Simulation summary

[hybrid DFT (HSE06)] monoclinic indium gallium zinc oxide (P2/m), tin dopant on an indium site adjacent to a vacancy on the oxygen sublattice, ordered mixed crystal: (+1/+3) thermodynamic transition level above the valence band edge = 2.14 eV, (+1/+3) thermodynamic transition level below the conduction band edge = 0.85 eV
[hybrid DFT (HSE06)] orthorhombic K3Na2SnP3 (Cmce), sodium-on-tin antisite defect: (+1/+2) thermodynamic transition level above the valence band edge = 0.45 eV, (+1/+2) thermodynamic transition level below the conduction band edge = 1.38 eV, (-1/+1) thermodynamic transition level above the valence band edge = 0.62 eV, (-1/+1) thermodynamic transition level below the conduction band edge = 1.21 eV, (-2/-1) thermodynamic transition level above the valence band edge = 1.16 eV, (-2/-1) thermodynamic transition level below the conduction band edge = 0.67 eV
[r2SCAN with HSE06 band edges] orthorhombic Ba2AgSi3 (Fddd), aluminum dopant on a silicon site, 32h site at (0.11, 0.3, 0.88): (-1/0) thermodynamic transition level above the valence band edge = 0.01 eV, (-1/0) thermodynamic transition level below the conduction band edge = 0.16 eV
[r2SCAN with HSE06 band edges] Ca4AsPO (I4mm), Co on Ca's site, site 4b at 0 0.5 0.17 (remark: further charges may be stable): (-1/0) thermodynamic transition level above the valence band edge = 0.98 eV, (-1/0) thermodynamic transition level below the conduction band edge = 1.05 eV